HSE06 + SOC gives electrons in IrGa2 [Cmcm] a Seebeck coefficient (1e+18 cm⁻³ doping, 900 K) of 5 uV/K, a Seebeck coefficient (1e+19 cm⁻³ doping, 900 K) of 5 uV/K, a Seebeck coefficient (1e+20 cm⁻³ doping, 900 K) of 6 uV/K and a Seebeck coefficient (1e+21 cm⁻³ doping, 900 K) of 8 uV/K. r2SCAN + SOC gives holes in CaMgTe2 [#166] a Seebeck coefficient (1e+18 cm⁻³ doping, 900 K) of 630 uV/K, a Seebeck coefficient (1e+19 cm⁻³ doping, 900 K) of 432 uV/K, a Seebeck coefficient (1e+20 cm⁻³ doping, 900 K) of 242 uV/K and a Seebeck coefficient (1e+21 cm⁻³ doping, 900 K) of 88 uV/K. r2SCAN + SOC gives holes in aragonite-type LaBO3 a Seebeck coefficient (1e+18 cm⁻³ doping, 900 K) of 801 uV/K, a Seebeck coefficient (1e+19 cm⁻³ doping, 900 K) of 603 uV/K, a Seebeck coefficient (1e+20 cm⁻³ doping, 900 K) of 404 uV/K and a Seebeck coefficient (1e+21 cm⁻³ doping, 900 K) of 206 uV/K. r2SCAN + SOC predicts that electrons in Pb2TiO4 [Pnma] has a Seebeck coefficient (1e+18 cm⁻³ doping, 900 K) of -715 uV/K, a Seebeck coefficient (1e+19 cm⁻³ doping, 900 K) of -517 uV/K, a Seebeck coefficient (1e+20 cm⁻³ doping, 900 K) of -321 uV/K and a Seebeck coefficient (1e+21 cm⁻³ doping, 900 K) of -138 uV/K. r2SCAN + SOC gives electrons in BiPO4 [P21/m] a Seebeck coefficient (1e+18 cm⁻³ doping, 900 K) of -800 uV/K, a Seebeck coefficient (1e+19 cm⁻³ doping, 900 K) of -602 uV/K, a Seebeck coefficient (1e+20 cm⁻³ doping, 900 K) of -403 uV/K and a Seebeck coefficient (1e+21 cm⁻³ doping, 900 K) of -205 uV/K. r2SCAN + SOC gives holes in defect chalcopyrite CdGa2Se4 [#82] a Seebeck coefficient (1e+18 cm⁻³ doping, 900 K) of 733 uV/K, a Seebeck coefficient (1e+19 cm⁻³ doping, 900 K) of 535 uV/K, a Seebeck coefficient (1e+20 cm⁻³ doping, 900 K) of 341 uV/K and a Seebeck coefficient (1e+21 cm⁻³ doping, 900 K) of 163 uV/K. r2SCAN + SOC gives holes in Sr2ZnTe2F2 [#115] a Seebeck coefficient (1e+18 cm⁻³ doping, 900 K) of 738 uV/K, a Seebeck coefficient (1e+19 cm⁻³ doping, 900 K) of 540 uV/K, a Seebeck coefficient (1e+20 cm⁻³ doping, 900 K) of 346 uV/K and a Seebeck coefficient (1e+21 cm⁻³ doping, 900 K) of 164 uV/K. HSE06 + SOC gives electrons in Ba2Ca2As2O [#139] a Seebeck coefficient (1e+18 cm⁻³ doping, 900 K) of -497 uV/K, a Seebeck coefficient (1e+19 cm⁻³ doping, 900 K) of -308 uV/K and a Seebeck coefficient (1e+20 cm⁻³ doping, 900 K) of -137 uV/K.